Simulation summary

Bi4As2S3 in C2/m
functional: r2SCAN+rVV10
formation energy: -0.23 eV/atom

BaSiC in F-43m
functional: DFT-r2SCAN
formation energy: 0.31 eV/atom

RbPt2S3 in P-3m1
functional: r2SCAN+rVV10
formation energy: -0.79 eV/atom

CaRhAs in P-6m2
functional: RPA@r2SCAN
formation energy: -0.80 eV/atom

IrRh6Cd in P4/mmm
functional: DFT (LDA)
remark: doubtful: it includes the strain energy of another functional's geometry
formation energy: 0.03 eV/atom

NiZrWN4 in P2/c
functional: DFT-r2SCAN
formation energy: -0.69 eV/atom

SrIrO3 in P-1
functional: DFT-r2SCAN
formation energy: -1.81 eV/atom

HgCl2 (corrosive sublimate) in Pnma
functional: BEEF-vdW, with its ensemble's spread
formation energy: -0.70 eV/atom
experimental value: formation enthalpy -224.3 kJ/mol (298.15 K)

MgZn2Se3 in P3m1
functional: DFT-r2SCAN
formation energy: -1.04 eV/atom

AgGaSe2 in R-3m
functional: MACE-MPA-0 (machine-learned potential)
formation energy: -0.31 eV/atom
experimental value: AgGaSe2 (I-42d): formation enthalpy -239.4 kJ/mol (298 K, EMF)

SnTaS2Te2 in P3m1
functional: rev-vdW-DF2
formation energy: -0.43 eV/atom

Li6CaCeO6 in P-31c
functional: DFT-r2SCAN
formation energy: -2.49 eV/atom